DFT results

| formula | symmetry | method | reflectance (450 nm) [%] | reflectance (550 nm) [%] | reflectance (633 nm) [%] | reflectance (650 nm) [%] |
|---|---|---|---|---|---|---|
| Cu₂Pt₂Zr | C2/m | DFT (r2SCAN) | 52 | 53 | 52 | 52 |
| MgPtZn | Cmcm | DFT (r2SCAN) | 56 | 69 | 76 | 76 |
| Ag₄Pd₃Y₂ | C2/m | DFT (r2SCAN) | 45 | 44 | 42 | 42 |
| Pd₂Mg₂Si | C2/c | DFT (r2SCAN) | 54 | 60 | 61 | 61 |
| Ga₂MgSc₃ | P4/mmm | DFT (r2SCAN) | 52 | 59 | 62 | 62 |
| NiHoGe | Pnma | DFT (r2SCAN) | 40 | 43 | 47 | 48 |
| SnNb₄B₂As | P-6m2 | DFT (r2SCAN) | 47 | 47 | 53 | 53 |
| CeMgRuRh | Pmmm | DFT (r2SCAN) | 52 | 55 | 55 | 55 |
| AgBa₄ | Pm-3m | DFT (r2SCAN) | 63 | 52 | 67 | 69 |
| Pd₉Sc₂Te | P4/mmm | DFT (r2SCAN) | 62 | 55 | 54 | 53 |
| AlMnPd₂ | P4/mmm | DFT (r2SCAN) | 56 | 55 | 57 | 58 |
| SnCu₂La | Pmmn | DFT (r2SCAN) | 39 | 48 | 53 | 54 |
| CsCl-type GdAl | Pm-3m | DFT (r2SCAN) | 61 | 60 | 59 | 59 |
| Hg₄BaF₁₂ | Im-3m | DFT (r2SCAN) | 1 | 1 | 11 | 13 |
| Rh2FeAl | P4/mmm | DFT (r2SCAN) | 54 | 51 | 50 | 50 |
| ZnCo₃Sc₂ | P6₃/mmc | DFT (r2SCAN) | 58 | 57 | 62 | 61 |
| InPtTm | P-62m | DFT (r2SCAN) | 51 | 49 | 47 | 45 |
| Sr3Rh3Ga8 | Immm | DFT (r2SCAN) | 48 | 54 | 54 | 55 |
| InPd₂Sc₆ | Immm | DFT (r2SCAN) | 45 | 52 | 57 | 57 |
| AuRhMg₃ | Cmcm | DFT (r2SCAN) | 55 | 52 | 57 | 59 |
| CuRhNiNb | I-4m2 | DFT (r2SCAN) | 54 | 58 | 58 | 58 |
| SrBi2Cu2O4Se2 | I4/mmm | r2SCAN+rVV10 | 16 | 18 | 12 | 11 |
| chromium arsenide | P6₃/mmc | DFT (r2SCAN) | 46 | 42 | 40 | 41 |
| Zr₂S₃ | P2₁/m | DFT (r2SCAN) | 25 | 16 | 29 | 35 |